Compound; Symmetry; Method; Remark; Result
Mn₂OSe; I4̄m2, #119; DFT (PBE); not the ground state; net magnetic moment 6.32 μB per formula unit
La4PtIn; F-43m; r2SCAN meta-GGA; -; magnetic moment 0.97 μB per formula unit
NCl₅; R3m, #160; rev-vdW-DF2; -; total spin moment 0.00 μB per formula unit
Nb4V2CN; P-3m1; HSE06 hybrid DFT; another spin order may be lower; total spin moment per formula unit 4.35 μB
rubidium niobium oxide RbNb₄O₁₀; P2₁/c, #14; r2SCAN meta-GGA; the magnetic order is undecided; total magnetic moment per formula unit 0.92 μB
Hf₂V₂CN₃; Pmm2, #25; rVV10; another spin order may be lower; net magnetic moment 0.62 μB/formula unit
Eu2W3O12; C2/c; DFT (PBE); -; total magnetic moment 12.00 μB/formula unit
RbGdSeS; P2/m, #10; AM05+U; another spin order may be lower; total magnetic moment 7.0 μB per formula unit
Sc3TaO7; C2221; r2SCAN meta-GGA; -; total magnetic moment 0.00 μB/formula unit
Se2S; C2; r²SCAN+rVV10; -; net magnetic moment 0.00 μB per formula unit
potassium manganese tin chloride K₂MnSnCl₆; P1̄, #2; r²SCAN+U+rVV10; -; total magnetic moment 0.00 μB per formula unit
FePtPdNi; Pmmm; vdW-DF-cx; -; total spin moment per formula unit 4.63 μB
NiPdVSe4; Imma; r2SCAN meta-GGA; -; total magnetic moment per formula unit 1.65 μB
Tc-Ir compound TcIr₂; I4/mmm, #139; r2SCAN meta-GGA; -; total spin moment per formula unit 0.00 μB
uranium nitride UN; Fm3̄m, #225; DFT (PBE); -; magnetic moment per formula unit 1.29 μB
Ge₂SiO₆; Pbcn, #60; HSE06 hybrid DFT; -; total magnetic moment per formula unit 0.00 μB
potassium zinc phosphide K₄ZnP₂; R3̄m, #166; r²SCAN+rVV10; -; net moment per formula unit 0.00 μB
NdInO; P4/nmm; PBEsol+SOC; another spin order may be lower; total spin moment 3.23 μB per formula unit
Mn-Cu compound MnCu₃; P4/mmm, #123; DFT (PBE); not the ground state; magnetic moment per formula unit 3.66 μB
ZnSn₂SiO₅; P1̄, #2; r²SCAN+rVV10; -; net moment per formula unit 0.00 μB
titanium chloride TiCl₂; P3̄m1, #164; rVV10; -; net moment 0.32 μB/formula unit
yttrium palladium oxide YPd₆O₈; Fm3̄m, #225; r2SCAN meta-GGA; -; total magnetic moment per formula unit 0.74 μB
lithium niobium oxide Li₂Nb₃O₃; C2/m, #12; r2SCAN meta-GGA; -; total magnetic moment 0.00 μB per formula unit
BaCu2CdF8; I422; r2SCAN meta-GGA; -; magnetic moment 0.00 μB/formula unit
NaBaH3; Imma; r2SCAN meta-GGA; -; magnetic moment 0.00 μB per formula unit
Y-Au compound YAu₄; I4/m, #87; r2SCAN meta-GGA; -; net moment per formula unit 0.00 μB
Na6MgO4; P63mc; r2SCAN meta-GGA; -; net magnetic moment 0.00 μB per formula unit
vanadium sulfide V₂S₅; Cmmm, #65; WC; another spin order may be lower; total spin moment 0.82 μB/formula unit
Mg5Cd2NiO8; P4/mmm; r²SCAN+U; -; magnetic moment 0.00 μB per formula unit
rhodium manganese telluride RhMn₃Te₈; R3̄m, #166; r2SCAN meta-GGA; -; total spin moment 8.84 μB per formula unit
potassium palladium phosphide K₂PdP₂; Cmcm, #63; r²SCAN+rVV10; -; magnetic moment 0.00 μB per formula unit
CsAgO2; Cmcm; r²SCAN+rVV10; -; net magnetic moment 0.00 μB per formula unit